Computed values

Task: estimate the r²SCAN result for KEuO2 (R-3m).
Answer: density 5.49 g/cm³, energy above competing phases -162 meV/atom and cohesive energy 4.74 eV/atom
Measurements on it find a density of 5.47 g/cm³ (α-NaFeO2 type, powder, directly measured, not X-ray density).

Task: estimate the r²SCAN result for Pd2CuZn (P4/mmm).
Answer: density 10.51 g/cm³, energy above competing phases 9 meV/atom and states at Fermi level 0.17 per eV per atom

Task: estimate the r2SCAN+U result for La2AlCrO6 (R-3).
Answer: density 6.62 g/cm³ and energy above competing phases 4 meV/atom

Task: estimate the r2SCAN+rVV10 result for MnCu (P4/nmm).
Answer: density 7.70 g/cm³, cohesive energy 3.81 eV/atom and states at Fermi level 0.44 per eV per atom

Q: What does PBE give for AgI3 (R-3m)?
A: The density is 4.92 g/cm³, the energy above competing phases is 33 meV/atom and the cohesive energy is 1.72 eV/atom.

Task: estimate the r2SCAN+U+rVV10 result for CsSrCrF5 (I4/mmm).
Answer: density 4.60 g/cm³ and energy above competing phases 169 meV/atom

Q: What does r²SCAN give for caesium trifluoride (R-3m)?
A: The density is 4.09 g/cm³, the energy above competing phases is -31 meV/atom and the cohesive energy is 2.41 eV/atom.

Task: estimate the r²SCAN result for Hf4Sb2H (I4mm).
Answer: density 12.02 g/cm³, energy above competing phases 29 meV/atom, cohesive energy 5.20 eV/atom and states at Fermi level 0.31 per eV per atom

Task: estimate the r2SCAN+rVV10 result for Sr2Pr5Pt7 (Cmcm).
Answer: density 10.80 g/cm³, energy above competing phases 16 meV/atom and states at Fermi level 0.65 per eV per atom

Task: estimate the r²SCAN result for K2Pd3S4 (Fmmm).
Answer: density 4.11 g/cm³, energy above competing phases -31 meV/atom and cohesive energy 3.71 eV/atom

Task: estimate the r2SCAN+U result for MnVO4 (C2/m).
Answer: density 3.95 g/cm³ and energy above competing phases 18 meV/atom

Q: What does r2SCAN+rVV10 give for GdYI6 (R-3)?
A: The density is 5.09 g/cm³, the energy above competing phases is 56 meV/atom and the cohesive energy is 3.72 eV/atom.